Simulation summary

When AlGa7N8 in R3m is calculated with PBEsol, the volume of the unit cell (hexagonal axes) is 540.7 Å³, the number of formula units Z is 3 and the volume per atom is 11.26 Å³.

We ran LDA on NiPd2Ta in I4/mmm and found that its volume of the unit cell (8 atoms) is 108.9 Å³ and its volume per atom is 13.61 Å³.

We ran PBE on LaGdAsTe in P21/m and found that its volume of the unit cell is 239.3 Å³ and its number of atoms in the cell is 8.

We ran r2SCAN on FeSeO in P21/c and found that its volume of the unit cell (Z = 4) is 143.2 Å³.

When ScHf2La6 in Immm is calculated with PET-OMat-S (machine-learned potential), the volume of the unit cell (18 atoms) is 568.9 Å³ and the volume per atom is 31.60 Å³.

We ran rev-vdW-DF2 on Mo2O2ICl7 in P1 and found that its volume of the unit cell is 288.6 Å³ and its number of formula units Z is 1.

We ran LDA on ordered Ba0.75Ca0.25O in Cmmm and found that its volume of the unit cell is 292.9 Å³, its number of atoms in the cell is 16 and its volume per atom is 18.31 Å³.

When AlCu5 in C2/m is calculated with r2SCAN, the volume of the unit cell is 142.4 Å³, the number of formula units Z is 2 and the volume per atom is 11.87 Å³.

We ran r2SCAN+rVV10 on InZnGdTe3 in Cmcm and found that its volume of the unit cell (24 atoms) is 748.6 Å³.

When AlNiCoSi2 in P3m1 is calculated with r2SCAN, the volume of the unit cell (Z = 1) is 61.25 Å³.

We ran r2SCAN+U on VLiO2 in I4_1/amd and found that its volume of the unit cell (Z = 8) is 285.8 Å³ and its volume per atom is 8.930 Å³.

We ran PBE+D3(BJ) on Sb2S3 in Pnma and found that its volume of the unit cell (20 atoms) is 468.2 Å³.